DFT (LDA) run on Hf2ZrTiO8 (space group Pmm2) finished: unit cell volume (12 atoms) = 124.2 Å³, volume per atom = 10.35 Å³
DFT (LDA) run on Y2Be2SiO7 (space group P-421m) finished: unit cell volume = 242.9 Å³, number of formula units Z = 2
DFT-PBE run on NaLa(CO3)2 (space group Pmc21) finished: unit cell volume (Z = 2) = 247.8 Å³
r²SCAN+rVV10 run on Y5Sn2Bi2 (space group Cmce) finished: unit cell volume (36 atoms) = 1042 Å³, volume per atom = 28.95 Å³